Q: What does r2SCAN meta-GGA give for Ag2 Al1 Ga1 O4 [I-4, No. 82]?
A: The root-mean-square displacement of Ag along one axis at 0 K is 0.051 Å, the root-mean-square displacement of Ga along one axis at 0 K is 0.039 Å, the root-mean-square displacement of Al along one axis at 0 K is 0.045 Å and the root-mean-square displacement of O along one axis at 0 K is 0.059 Å.